Simulation summary

We ran SevenNet-l3i5 (machine-learned potential) on a neutral tin-on-silver antisite defect (Sn_Ag) in Pd-Ag-Sn compound Pd₉Ag₂Sn (P4/mmm) (24-atom cell, from the pure elements) and found that its formation energy is -2.2 eV.
We ran r²SCAN+U on nickel titanium molybdenum oxide (NiTiMoO₆) (P4₂nm) and found that its electron density of states mass is 3.0 m_e, its effective density of conduction states at 300 K is 1.3e+20 per cm³, its distance to the next conduction band of its spin is 0.03 eV, its hole mass is 2.3 m_e, its hole density of states mass is 2.1 m_e and its effective density of valence states at 300 K is 7.9e+19 per cm³.
When the Ti-Bi compound Ti₃Bi (Pm-3n) is calculated with r²SCAN, the site moments (Ti) is 0.62 μB and the site moments (Bi) is -0.04 μB.
We ran r²SCAN+U on yttrium copper platinum oxide (YCu₃Pt₄O₁₂) (Im-3) and found that its field gradient's asymmetry (O) is 0.97, its quadrupole coupling size (O) is 7.99 MHz and its highest NQR line (O) is 2.12 MHz.